First-principles data

| Crystal | Space group | Functional | Result |
|---|---|---|---|
| RhRu<sub>3</sub> | Pm-3m | MACE-MPA-0 (machine-learned potential) | unit cell volume 56.18 Å³; number of formula units Z 1 |
| hexagonal CsMgBr₃ | P6₃/mmc, #194 | DFT (PBEsol) | unit cell volume 319.3 Å³; number of atoms in the cell 10 |
| HfO<sub>3</sub>Sn | R3m | r²SCAN+rVV10 | unit cell volume (hexagonal axes) 213.1 Å³; number of formula units Z 3; volume per atom 14.21 Å³ |
| InZn<sub>3</sub> | R-3m | DFT (PBEsol) | unit cell volume (hexagonal axes, 12 atoms) 207.7 Å³ |
| InNaS<sub>2</sub> | R-3m | r²SCAN+rVV10 | unit cell volume (hexagonal axes) 247.9 Å³; number of formula units Z 3 |
| Mg<sub>3</sub>O<sub>20</sub>Ti<sub>9</sub> | Cm | DFT (PBEsol) | unit cell volume (64 atoms) 725.1 Å³; volume per atom 11.33 Å³ |
| Zr2Ge | P-62m | DFT (r2SCAN) | unit cell volume (Z = 3) 183.0 Å³; volume per atom 20.33 Å³ |
| GaS (gallium(II) sulfide) | R3m | HSE06+D3 | unit cell volume (hexagonal axes) 249.8 Å³; number of formula units Z 6 |
| Ir (iridium) | R-3m | DFT (r2SCAN) | unit cell volume (hexagonal axes) 128.2 Å³; number of atoms in the cell 9 |
| SiWZr | P3m1 | DFT (r2SCAN) | unit cell volume (3 atoms) 54.61 Å³ |
| Mg<sub>2</sub>O<sub>3</sub>V | P-3m1 | r²SCAN+U | unit cell volume 57.24 Å³; number of atoms in the cell 6 |
| As<sub>2</sub>BeCs<sub>4</sub> | R-3m | mBEEF | unit cell volume (hexagonal axes, Z = 3) 939.5 Å³; volume per atom 44.74 Å³ |
| BaH<sub>2</sub>Sb<sub>2</sub>Sr | P1 | DFT (r2SCAN) | unit cell volume 165.9 Å³; number of atoms in the cell 6; volume per atom 27.65 Å³ |
| SiN | Pnnm | DFT (r2SCAN) | unit cell volume (8 atoms) 99.61 Å³ |
| Pb<sub>3</sub>SeSn<sub>2</sub>Te<sub>4</sub> | I4mm | DFT (r2SCAN) | unit cell volume (Z = 2) 663.1 Å³; volume per atom 33.15 Å³ |
| Sc2CoAgSn2 | P21/m | r²SCAN+rVV10 | unit cell volume 235.6 Å³; number of atoms in the cell 12 |
| CaRh2Al9 | I41/amd | DFT (r2SCAN) | unit cell volume (Z = 4) 793.0 Å³ |
| GeSc<sub>3</sub>Te<sub>2</sub> | R-3m | DFT (r2SCAN) | unit cell volume (hexagonal axes) 435.2 Å³; number of atoms in the cell 18 |
| Au<sub>2</sub>GeS<sub>4</sub>Zn | I-42m | PET-MAD-S 1.6 (machine-learned potential) | unit cell volume 335.6 Å³; number of atoms in the cell 16 |
| CdHgSe<sub>4</sub>Zn<sub>2</sub> | P-42m | MACE-MPA-0 (machine-learned potential) | unit cell volume 215.7 Å³; number of formula units Z 1 |
| GaO<sub>2</sub>Sc<sub>6</sub>Zn | Fm-3m | DFT (r2SCAN) | unit cell volume 653.6 Å³; number of atoms in the cell 40; volume per atom 16.34 Å³ |
| InLa<sub>2</sub>Ni<sub>2</sub> | P4/mbm | DFT (r2SCAN) | unit cell volume 225.4 Å³; number of formula units Z 2 |
| Ag<sub>2</sub>Cl<sub>8</sub>NpSr | P-1 | r²SCAN+U | unit cell volume (Z = 1) 352.3 Å³; volume per atom 29.36 Å³ |
| RuRh4Ga5 | P4/mmm | SevenNet-0 (machine-learned potential) | unit cell volume 140.8 Å³; number of formula units Z 1; volume per atom 14.08 Å³ |
| In<sub>4</sub>SSe<sub>3</sub> | Cm | DFT (LDA) | unit cell volume (16 atoms) 434.2 Å³ |
| FMoO<sub>4</sub>Sm | P2<sub>1</sub>/c | hybrid DFT (HSE06) | unit cell volume 414.7 Å³; number of formula units Z 4 |
| Sn2CGe | Pmm2 | DFT (PBEsol) | unit cell volume (4 atoms) 84.73 Å³; volume per atom 21.18 Å³ |
| Br<sub>6</sub>PbPt | I-4 | r²SCAN+rVV10 | unit cell volume 478.4 Å³; number of formula units Z 2 |
| Cr<sub>2</sub>GeMn | P4/mmm | DFT (r2SCAN) | unit cell volume 57.92 Å³; number of formula units Z 1 |
| CsCl-type cobalt monosilicide | Pm-3m | DFT (PBEsol) | unit cell volume (Z = 1) 20.77 Å³ |
| LuO<sub>4</sub>Sb | I4<sub>1</sub>/amd | PBEsol+U | unit cell volume (Z = 4) 341.5 Å³; volume per atom 14.23 Å³ |
| IMnSbSe<sub>2</sub> | C2/m | MACE-MPA-0 (machine-learned potential) | unit cell volume (20 atoms) 563.3 Å³ |